formula & space group & theory & result \\
\hline
intermetallic MgZn$_{2}$Ga$_{3}$ & No. 166 & r2SCAN & average volume of magnesium atoms by Bader partitioning 6.8 Å^3; average volume of zinc atoms by Bader partitioning 15.6 Å^3; average volume of gallium atoms by Bader partitioning 22.1 Å^3 \\
intermetallic URhSn & No. 189 & r2SCAN & average volume of uranium atoms by Bader partitioning 21.4 Å^3; average volume of rhodium atoms by Bader partitioning 21.4 Å^3; average volume of tin atoms by Bader partitioning 21.4 Å^3 \\